## La2Ir4AuGe3 (P-4m2)
DFT (r2SCAN) results
La-5d N(EF) per eV per La atom: 0.50
La-4f N(EF) per eV per La atom: 0.091
Ir-5d N(EF) per eV per Ir atom: 0.44
Au-5d N(EF) per eV per Au atom: 0.16
Ge-4s N(EF) per eV per Ge atom: 0.062
Ge-4p N(EF) per eV per Ge atom: 0.34

## orthorhombic TaMnRuPt (Pmmm)
DFT (r2SCAN) results
Ta-5d N(EF) per eV per Ta atom: 0.69
Mn-3d N(EF) per eV per Mn atom: 0.59
Ru-4d N(EF) per eV per Ru atom: 0.34
Pt-5d N(EF) per eV per Pt atom: 0.22

## tetragonal AuSb2O6 (P42/mnm)
DFT (r2SCAN) results
Au-5d N(EF) per eV per Au atom: 0.73
Sb-5s N(EF) per eV per Sb atom: 0.012
Sb-5p N(EF) per eV per Sb atom: 0.011
O-2p N(EF) per eV per O atom: 0.10

## orthorhombic Pd2CuGe (Cmcm)
DFT (r2SCAN) results
Pd-4d N(EF) per eV per Pd atom: 0.41
Cu-3d N(EF) per eV per Cu atom: 0.12
Ge-4s N(EF) per eV per Ge atom: 0.11
Ge-4p N(EF) per eV per Ge atom: 0.55

## orthorhombic Mg11Au4In9 (Cmmm)
DFT (r2SCAN) results
Au-5d N(EF) per eV per Au atom: 0.050
In-5s N(EF) per eV per In atom: 0.11
In-5p N(EF) per eV per In atom: 0.47

## hexagonal Y3IrGa3Si2 (P-62m)
DFT (r2SCAN) results
Y-4d N(EF) per eV per Y atom: 0.37
Ir-5d N(EF) per eV per Ir atom: 0.16
Ga-4s N(EF) per eV per Ga atom: 0.011
Ga-4p N(EF) per eV per Ga atom: 0.12
Si-3p N(EF) per eV per Si atom: 0.075

## trigonal Ra3Ni2H12 (P-3m1)
DFT (r2SCAN) results
Ra-6d N(EF) per eV per Ra atom: 0.16
Ni-3d N(EF) per eV per Ni atom: 0.20
H-1s N(EF) per eV per H atom: 0.028

## orthorhombic Tb2Rh3Sn5 (Cmc21)
DFT (r2SCAN) results
Tb-5d N(EF) per eV per Tb atom: 0.47
Rh-4d N(EF) per eV per Rh atom: 0.37
Sn-5s N(EF) per eV per Sn atom: 0.040
Sn-5p N(EF) per eV per Sn atom: 0.29

## hexagonal Ti6Al2Ge (P-62m)
DFT (r2SCAN) results
Ti-3d N(EF) per eV per Ti atom: 1.00
Al-3p N(EF) per eV per Al atom: 0.18
Ge-4s N(EF) per eV per Ge atom: 0.008
Ge-4p N(EF) per eV per Ge atom: 0.065

## Sc2AgSi2 (P4/mbm)
DFT (r2SCAN) results
Sc-3d N(EF) per eV per Sc atom: 0.82
Ag-4d N(EF) per eV per Ag atom: 0.093
Si-3p N(EF) per eV per Si atom: 0.22

## ZrNb2AlB8 (P6/mmm)
DFT (r2SCAN) results
Zr-4d N(EF) per eV per Zr atom: 0.39
Nb-4d N(EF) per eV per Nb atom: 0.70
Al-3p N(EF) per eV per Al atom: 0.024
B-2p N(EF) per eV per B atom: 0.084

## Ca8Bi5P (I-4)
r2SCAN+rVV10 results
Ca-3d N(EF) per eV per Ca atom: 0.27
Bi-6s N(EF) per eV per Bi atom: 0.006
Bi-6p N(EF) per eV per Bi atom: 1.14
P-3p N(EF) per eV per P atom: 0.24

## MgPdCu (Cm)
DFT (r2SCAN) results
Pd-4d N(EF) per eV per Pd atom: 0.11
Cu-3d N(EF) per eV per Cu atom: 0.062

## orthorhombic YFeSn3 (Amm2)
DFT (r2SCAN) results
Y-4d N(EF) per eV per Y atom: 0.37
Fe-3d N(EF) per eV per Fe atom: 0.62
Sn-5s N(EF) per eV per Sn atom: 0.040
Sn-5p N(EF) per eV per Sn atom: 0.30

## tetragonal VRhGa2 (P4/mmm)
DFT (r2SCAN) results
V-3d N(EF) per eV per V atom: 1.59
Rh-4d N(EF) per eV per Rh atom: 0.52
Ga-4s N(EF) per eV per Ga atom: 0.031
Ga-4p N(EF) per eV per Ga atom: 0.20

## double perovskite Sr2GdIrO6
DFT (r2SCAN) results
Sr-4d N(EF) per eV per Sr atom: 0.045
Gd-5d N(EF) per eV per Gd atom: 0.10
Gd-4f N(EF) per eV per Gd atom: 0.025
Ir-5d N(EF) per eV per Ir atom: 1.71
O-2p N(EF) per eV per O atom: 0.18